First-principles data

When KB$_{4}$O$_{6}$F (Cc) is calculated with r²SCAN, the conventional cell volume is 571.2 Å³ and the number of atoms in the cell is 48. We ran PBE+D3(BJ) on In$_{8}$Te$_{2}$Se$_{3}$S$_{3}$ (P3m1) and found that its unit-cell volume (16 atoms) is 470.9 Å³. When SbB$_{2}$N$_{3}$ (Cmc2$_{1}$) is calculated with PBEsol, the unit cell volume (Z = 4) is 226.5 Å³ and the volume per atom is 9.439 Å³. When Pb4TiIr3O14 (R-3m) is calculated with r²SCAN, the unit-cell volume (hexagonal axes) is 821.0 Å³ and the number of formula units Z is 3. We ran PBEsol on wurtzite GaN (P6$_{3}$mc) and found that its cell volume (Z = 2) is 45.49 Å³ and its volume per atom is 11.37 Å³. When Ti$_{3}$Pd$_{4}$P$_{4}$ (Pm) is calculated with r²SCAN, the cell volume V is 168.3 Å³ and the number of formula units Z is 1. We ran r²SCAN on ReGaSi (P4/nmm) and found that its unit cell volume is 81.62 Å³ and its number of formula units Z is 2. When SrPtAl3 (I4mm) is calculated with sX-LDA, the unit cell volume is 200.3 Å³, the number of atoms in the cell is 10 and the volume per atom is 20.03 Å³.